Computed values

With r²SCAN, we obtain for Ge4 Hf8 Sb1 Si6 Te1 (Amm2) a magnetic moment of 0.00 μB/formula unit.

Calculations on Ga1 Nb1 Te1 (P4/nmm) with r2SCAN+rVV10 yield a magnetic moment of 0.00 μB/formula unit.

With r2SCAN+rVV10, we obtain for In1 Sc1 Si2 Te6 (R3) a magnetic moment of 0.00 μB/formula unit.

Calculations on NbFeZn2 (P4/mmm) with PW91 (remark: another spin order may be lower) yield a magnetic moment of 2.39 μB/formula unit.

Calculations on Cu2MnSnS4 (Fmm2) with GGA-PBE (remark: another spin order may be lower) yield a magnetic moment of 4.84 μB/formula unit.

With r2SCAN+rVV10, we obtain for Na3Mn4AgBi4 (I4mm) a magnetic moment of 0.00 μB/formula unit.

With DFT-LDA, we obtain for Hf1 Mn1 Pd1 Rh1 (F-43m) (remark: another spin order may be lower) a magnetic moment of 3.94 μB/formula unit.

Calculations on Au2 Bi3 Ni1 Tl3 (P-62m) with GGA-PBEsol yield a magnetic moment of 0.00 μB/formula unit.

Calculations on Ca1 Fe1 Ge2 Ru1 (I-4m2) with GGA-PBEsol yield a magnetic moment of 1.77 μB/formula unit.

Calculations on RbCr2HfO8 (C2/m) with r2SCAN+U yield a magnetic moment of 1.00 μB/formula unit.

With r²SCAN, we obtain for Zr3CdN (Pm-3m) a magnetic moment of 0.00 μB/formula unit.

With r2SCAN+rVV10, we obtain for In2TeSe4 (P-1) a magnetic moment of 0.00 μB/formula unit.

Calculations on Cl3 Hf1 Ne1 (P6_3/mmc) with r²SCAN yield a magnetic moment of 0.00 μB/formula unit.

Calculations on Cr2 Cu1 Se4 (Fd-3m) with DFT-LDA yield a magnetic moment of 5.15 μB/formula unit.

With r2SCAN+rVV10, we obtain for Al3 Co6 Cr2 V1 (Immm) (remark: another spin order may be lower) a magnetic moment of 8.00 μB/formula unit.

Calculations on Co1 Ru1 (R-3m) with GGA-PBE yield a magnetic moment of 0.00 μB/formula unit.

Calculations on Mg1 Nb2 O4 (Pnnm) with GGA-PBEsol yield a magnetic moment of 0.00 μB/formula unit.

With r²SCAN, we obtain for Pd1 S1 (P6_3/mmc) a magnetic moment of 0.00 μB/formula unit.

With r2SCAN+rVV10, we obtain for Br12 Cs2 Sn5 (Cmmm) a magnetic moment of 0.00 μB/formula unit.

Calculations on Y2TeSe (R3m) with GGA-PBEsol yield a magnetic moment of 0.00 μB/formula unit.

Calculations on C1 V3 (P6_322) with r²SCAN yield a magnetic moment of 0.00 μB/formula unit.

Calculations on F6 Re1 V1 (P4/m) with r2SCAN+U yield a magnetic moment of 0.00 μB/formula unit.

Calculations on Cu1 I4 Ni1 (C2) with r2SCAN+U+rVV10 yield a magnetic moment of 1.20 μB/formula unit.

Calculations on F1 O1 Ti1 (P4_12_12) with DFT-LDA yield a magnetic moment of 0.64 μB/formula unit.